{"formula": "Tl6WO12", "sg": "R-3, rhombohedral", "xc": "hybrid DFT (HSE06)", "conventional cell volume (hexagonal axes) [Å³]": 769.6, "number of atoms in the cell": 57, "volume per atom [Å³]": 13.50}
{"formula": "Lu2CTe", "sg": "P63/mmc, hexagonal", "xc": "DFT (r2SCAN)", "conventional cell volume (Z = 2) [Å³]": 164.6}
{"formula": "WTa2S5Te", "sg": "Cm, monoclinic", "xc": "rVV10", "conventional cell volume (18 atoms) [Å³]": 380.0}
{"formula": "CuInS2", "sg": "P63/mmc, hexagonal", "xc": "DFT (r2SCAN)", "conventional cell volume [Å³]": 182.2, "number of atoms in the cell": 8, "volume per atom [Å³]": 22.78}
{"formula": "SrLa15Ni8O32", "sg": "Cm, monoclinic", "xc": "r²SCAN+U", "conventional cell volume [Å³]": 1519, "number of atoms in the cell": 112}
{"formula": "Hf3Fe4In", "sg": "R-3m, rhombohedral", "xc": "rVV10", "conventional cell volume (hexagonal axes, Z = 3) [Å³]": 372.1}
{"formula": "Na4Bi2Te", "sg": "P4/mmm, tetragonal", "xc": "optB86b-vdW", "conventional cell volume [Å³]": 208.8, "number of atoms in the cell": 7, "volume per atom [Å³]": 29.83}
{"formula": "Al3Sc6In2GaN12", "sg": "P-1, triclinic", "xc": "rev-vdW-DF2", "conventional cell volume [Å³]": 260.0, "number of formula units Z": 1}